{"compound": "triclinic MgCrV(PO4)2F2", "space_group": "P-1", "method": "derived from the RPA on the spins' coupling (on r2SCAN+U's orbitals)", "remark": "too small to rank the orders", "abs(E_FM − E(lowest non-FM order)) in the RPA [meV per magnetic atom]": 0.7}